Computed values

With HSEsol, we obtain for Ca2H4Pd in Pnma, orthorhombic a volume of 12 Å³ per atom.

With r2SCAN, we obtain for AgCd3 in Fm-3m, cubic a calculated band gap of 0.0 eV.

With r2SCAN, we obtain for In substituting for Ga in Heusler MnRu2Ga in Fm-3m (1 in 8) (remark: not the ground state) a substitution energy of 1.3 eV.

With r2SCAN, we obtain for FeIr2 in I4/mmm, tetragonal a sizes of spin moments (with spin-orbit coupling, Fe) of 2.98 μB.

With r2SCAN, we obtain for GaGeMn in P4/nmm, tetragonal a highest phonon frequency of 281 cm-1, a mean phonon frequency of 154 cm-1, a Debye temperature of the mean phonon frequency of 296 K, a widest phonon gap of 0 cm-1, a zero point energy of 28.7 meV/atom and an isochoric specific heat at 298 K of 0.360 J/(g K).

With r2SCAN+rVV10 with HSE06 band edges, we obtain for a chlorine dopant on an oxygen site (Cl_O) in stibioclaudetite (AsO3Sb) (Wyckoff position 4e (0.02, 0.59, 0.67), at the chemical potential limit most favorable to the defect) (remark: further charges may be stable) a formation energy with Fermi level at valence band top (charge +1) of -0.88 eV, a formation energy with Fermi level at valence band top (charge 0) of 2.50 eV and a formation energy with Fermi level at valence band top (charge -1) of 5.17 eV.

Calculations on gold in I4/mmm, tetragonal with r2SCAN yield a nearest neighbours (Au–Au) of 2.87 Å.

Calculations on Fddd TiGe2(010) on P-3m1 Ag2BaS2(0001) with r2SCAN+rVV10 with HSE06 band edges (remark: this method failed a lab check: a barrier's change between two metals on one substrate) yield an electron barrier of 0.58 eV and a hole barrier of 1.40 eV.

Calculations on Bi vacancy in Ba2ZnBi2 in Ibam with DD-RSH-CAM (remark: further charges may be stable) yield a transition level above valence band (+1/0) of 0.56 eV and a transition level below conduction band (+1/0) of 0.02 eV.

With r2SCAN with HSE06 band edges, we obtain for a thulium dopant on a calcium site (Tm_Ca) in CaGeO5Zr in P-1, triclinic (under the most favorable growth conditions for the defect) (remark: further charges may be stable) a formation energy with Fermi level at valence band top (charge +1) of -2.61 eV and a formation energy with Fermi level at valence band top (charge -1) of 6.87 eV.

With r2SCAN, we obtain for Ag2AlMg in Fm-3m, cubic a nearest neighbours (Ag–Al) of 2.80 Å and a nearest neighbours (Mg–Ag) of 2.80 Å.

With DD-RSH-CAM, we obtain for a molybdenum dopant on a vanadium site (Mo_V) in Bi4O11V2 in P-1, triclinic (remark: further charges may be stable) a transition level above valence band (+1/0) of 2.24 eV and a transition level below conduction band (+1/0) of 1.81 eV.

Calculations on Mo2N3Ti2 in I4/mmm, tetragonal with PBEsol yield a volume of 10 Å³ per atom.

With r2SCAN, we obtain for Ni12WZn3 in P4/mmm, tetragonal a formation energy of -0.1 eV per atom.

Calculations on NbTaV5 in P-1, triclinic (at 20 GPa) with HSE06 yield a density of states within about 0.4 eV of the Fermi level of 1.055 states/eV per atom.

Calculations on orthorhombic bismuth metasilicate in Cmc21, orthorhombic with r2SCAN yield a hole self-trapping energy of 0.33 eV and a depth of the self-trapped hole's level of 1.15 eV.

Calculations on the Ga2AsP(001) [zincblende (100)]/SrMoO4(001) interface with r2SCAN+rVV10 yield a work of separation of 0.868 J/m², a shortest distance across of 2.06 Å and an interface dipole of 1.07 eV.

With r2SCAN+rVV10 with HSE06 band edges, we obtain for a nitrogen dopant on a selenium site (N_Se) in As2S2Se in P21/c, monoclinic a unpaired electrons (charge +1) of 0.00, a unpaired electrons (charge 0) of 1 and a unpaired electrons (charge -1) of 0.00.

With r2SCAN, we obtain for AlGa2Zr in I-4m2, tetragonal a resistivity times mean free path along worst axis of 16.9 ×10⁻¹⁶ Ω m².

Calculations on AlSnV6 in Pm-3, cubic with Meep, on r2SCAN yield a wire-grid extinction ratio at 193 nm of 19.9 dB and a wire-grid transmittance at 193 nm of 28 %.

With r2SCAN with HSE06 band edges, we obtain for a thulium dopant on a zinc site (Tm_Zn) in Ga2GeN4Zn in I-42m, tetragonal (chemical potentials set by the host's decomposition products) a formation energy with Fermi level in mid gap of 1.23 eV.

Calculations on negative charge carriers (e⁻) in cesium cadmium tribromide in P63/mmc, hexagonal with r2SCAN + SOC yield a highest power factor over relaxation time (with a coefficient of at least 100 microvolt per K, 300 K) of 2.5 ×10¹⁰ W/(m K² s), a highest power factor over relaxation time (with a coefficient of at least 100 microvolt per K, 600 K) of 7.2 ×10¹⁰ W/(m K² s) and a highest power factor over relaxation time (with a coefficient of at least 100 microvolt per K, 900 K) of 22 ×10¹⁰ W/(m K² s).

With r2SCAN+rVV10, we obtain for O7RuV2 in P21/c, monoclinic a net magnetic moment of 0.0 μB per atom.

With HSE06, we obtain for a germanium dopant on a silicon site (Ge_Si) (next to 8 Fe and 2 Si) in Fe5Si3 in I4/mcm, tetragonal (site fraction 1/12) a density of states within about 0.4 eV of the Fermi level of 0.263 states/eV per atom, a spin polarisation near the Fermi level of -26.47 %, a net spin moment of the cell of 40.34 μB and a largest spin moment on one atom of 2.345 μB.

Calculations on Fe2Ga3Mn3Ni3Ru in Imm2, orthorhombic with r2SCAN+rVV10 yield a volume of 12 Å³ per atom.

Calculations on AgAlCuF6 in C2/c, monoclinic with r2SCAN+U yield a largest spin moment within a sphere of 0.81 μB.

With HSE06, we obtain for MoO33Ta12 in C2, monoclinic a calculated least direct gap of 4.12 eV and a calculated band gap with spin-orbit coupling of 3.72 eV.

Calculations on a phosphorus dopant on a silicon site (P_Si) in orthorhombic magnesium silicon nitride in Pna21, orthorhombic (under the most favorable growth conditions for the defect) with r2SCAN with HSE06 band edges yield a formation energy with Fermi level in mid gap of 0.14 eV.

With r2SCAN + SOC, we obtain for negative charge carriers (e⁻) in cubic nickel diphosphide (remark: The undoped crystal's own electrons and holes change the coefficient by 10 μV/K or more up to 10²⁰ per cm³ at 300 K, up to 10²¹ at 600 K and up to 10²¹ at 900 K, and the second set's often at heavier doping and lower temperature too. Those values, of which some even have their sign reversed, hang on the overlap, and on giving electrons and holes the same relaxation time. r2SCAN can close a real gap. HSE06 gives these bands no gap) a Seebeck coefficient at 900 K (doping 1e+18 per cm³) of 101 μV/K, a Seebeck coefficient at 900 K (doping 1e+19 per cm³) of 99 μV/K, a Seebeck coefficient at 900 K (doping 1e+20 per cm³) of 83 μV/K and a Seebeck coefficient at 900 K (doping 1e+21 per cm³) of -80 μV/K.

Calculations on PPt5Zn in P4/mmm, tetragonal with r2SCAN yield an absorption of a small sphere in water (400 to 700 nm) of 11 μm²/μm³ and an absorption of a small sphere in water (700 to 1350 nm) of 3.2 μm²/μm³.

With HSE06, we obtain for HfO6V2 in Pbcn, orthorhombic (remark: the magnetic order is undecided) a largest atomic moment of 0.75 μB, a magnetisation of 0.26 T and a lead of parallel spins over the best other order of 0.0 meV per magnetic atom.

Calculations on stannite-type AZTS ((001) in-plane biaxial strain of +1%) with BEEF-vdW yield a volume of 24 Å³ per atom.